[r2SCAN+rVV10] tetragonal strontium gold phosphide (Sr8AuP5) (I-4, #82): C16 = -3.8 GPa
[r2SCAN+rVV10] monoclinic lanthanum silver telluride (La6AgTe5) (C2/m, #12): C44 = 42.7 GPa, C55 = 44.2 GPa, C66 = 28.7 GPa, C15 = -21.4 GPa, C25 = 21.6 GPa, C35 = 0.2 GPa
[r²SCAN] orthorhombic Ca2NbO3N (Cmc21, #36): C44 = 52.7 GPa, C55 = 61.4 GPa, C66 = 60.9 GPa
[r²SCAN] monoclinic Ti-Ta-Nb compound Ti3TaNb (C2/m, #12): C11 = 167 GPa, C12 = 100 GPa, C13 = 117 GPa, C22 = 165 GPa, C23 = 121 GPa, C33 = 177 GPa
[r²SCAN] monoclinic Sr2Cu(AsO4)2 (C2/m, #12): C46 = 1.6 GPa
[r²SCAN] μ-Nb6Fe7 (R-3m): C11 = 316 GPa, C12 = 116 GPa, C13 = 101 GPa, C33 = 307 GPa, C44 = 76.1 GPa, C14 = 5.2 GPa
[r²SCAN] orthorhombic Ca-Zn-Al compound CaZn5Al7 (Imm2, #44): C44 = 16.2 GPa, C55 = 18.2 GPa, C66 = 20.3 GPa
[r²SCAN] monoclinic Sr-Mg-Au compound Sr2MgAu2 (C2/m, #12): C46 = 1.2 GPa
[r²SCAN] Sc4PS3 (Cmmm): C44 = 47.5 GPa, C55 = 100 GPa, C66 = 46.3 GPa
[r2SCAN+rVV10] monoclinic La4GeAsS2 (P2/m, #10): C11 = 122 GPa, C12 = 39.4 GPa, C13 = 51.8 GPa, C22 = 130 GPa, C23 = 54.8 GPa, C33 = 115 GPa
[r2SCAN+rVV10] monoclinic La6GeS5 (C2/m, #12): C11 = 137 GPa, C12 = 43.2 GPa, C13 = 61.7 GPa, C22 = 137 GPa, C23 = 62.1 GPa, C33 = 118 GPa
[r²SCAN] orthorhombic calcium platinum silicide (CaPtSi) (Pnma, #62): C44 = 59.6 GPa, C55 = 37.3 GPa, C66 = 32.5 GPa
[r2SCAN+rVV10] orthorhombic ordered Ba0.5Ca0.5Te (Pmmn, #59): C44 = 14.1 GPa, C55 = 36.7 GPa, C66 = 14.0 GPa
[r²SCAN] monoclinic Sr-Zn-Ga compound Sr3Zn2Ga2 (C2/m, #12): C46 = 1.3 GPa
[r²SCAN] Ti6AuSb (Pm-3): C11 = 240 GPa, C12 = 73.0 GPa, C44 = 70.2 GPa
[r²SCAN] Pd4PtAg5 (P-1): C45 = 2.8 GPa, C46 = 10.7 GPa, C56 = 10.7 GPa
[r²SCAN] tetragonal strontium ruthenium iridium phosphide (SrRuIrP2) (I-4m2, #119): C11 = 256 GPa, C12 = 103 GPa, C13 = 52.4 GPa, C33 = 114 GPa, C44 = 17.3 GPa, C66 = 131 GPa
[r²SCAN] monoclinic Sr-Ir-Al compound Sr2Ir2Al3 (C2/m, #12): C46 = 6.3 GPa
[r2SCAN+rVV10] monoclinic strontium zinc antimonide (Sr2Zn2Sb3) (C2/m, #12): C11 = 80.0 GPa, C12 = 20.9 GPa, C13 = 24.4 GPa, C22 = 92.3 GPa, C23 = 34.7 GPa, C33 = 74.6 GPa
[r²SCAN] Sr2Pd3Sb (R-3m): C11 = 123 GPa, C12 = 46.6 GPa, C13 = 60.8 GPa, C33 = 134 GPa, C44 = 18.1 GPa, C14 = 1.1 GPa
[r²SCAN] hexagonal Y-Mg-Ir-Pt compound Y3Mg3IrPt2 (P-62m, #189): C11 = 130 GPa, C12 = 71.2 GPa, C13 = 76.8 GPa, C33 = 125 GPa, C44 = 38.1 GPa
[r²SCAN] BaY2Zn3 (P4/mmm): C11 = 69.2 GPa, C12 = 32.1 GPa, C13 = 35.1 GPa, C33 = 73.7 GPa, C44 = 28.9 GPa, C66 = 39.9 GPa
[r2SCAN+rVV10] monoclinic La6CP2S3 (C2/m, #12): C11 = 178 GPa, C12 = 33.1 GPa, C13 = 39.1 GPa, C22 = 147 GPa, C23 = 74.5 GPa, C33 = 139 GPa
[r²SCAN] Sr4O(SeO3)Se2 (Pm): C11 = 108 GPa, C12 = 29.1 GPa, C13 = 27.9 GPa, C22 = 87.3 GPa, C23 = 46.1 GPa, C33 = 65.7 GPa
[r²SCAN] monoclinic SrHf(AsO4)2 (C2/m, #12): C44 = 55.7 GPa, C55 = 38.0 GPa, C66 = 32.6 GPa, C15 = -19.5 GPa, C25 = -20.0 GPa, C35 = -11.0 GPa
[r²SCAN] TiTa3N4 (Pm-3m): C11 = 730 GPa, C12 = 148 GPa, C44 = 86.7 GPa
[r²SCAN] rhombohedral Sc2NS (R-3m, #166): C11 = 284 GPa, C12 = 78.7 GPa, C13 = 81.5 GPa, C33 = 272 GPa, C44 = 115 GPa, C14 = 13.1 GPa
[r²SCAN] YSc3Rh4 (R-3m): C11 = 207 GPa, C12 = 107 GPa, C13 = 107 GPa, C33 = 198 GPa, C44 = 53.5 GPa, C14 = 1.8 GPa
[r2SCAN+rVV10] monoclinic cesium potassium telluride (CsKTe5) (Cm, #8): C11 = 29.0 GPa, C12 = 14.0 GPa, C13 = 14.7 GPa, C22 = 27.5 GPa, C23 = 7.7 GPa, C33 = 30.9 GPa
[r²SCAN] tetragonal Sc-Mn-Cu-In compound ScMnCu4In2 (P4/mmm, #123): C11 = 197 GPa, C12 = 33.9 GPa, C13 = 93.1 GPa, C33 = 137 GPa, C44 = 80.8 GPa, C66 = 21.1 GPa
[r²SCAN] cubic Sc-Mg-Au-Zn compound ScMgAuZn (F-43m, #216): C11 = 115 GPa, C12 = 78.1 GPa, C44 = 63.5 GPa
[r2SCAN+rVV10] rhombohedral Na2Hf(OH)6 (R-3, #148): C11 = 84.0 GPa, C12 = 26.0 GPa, C13 = 12.5 GPa, C33 = 70.3 GPa, C44 = 18.8 GPa, C14 = 0.5 GPa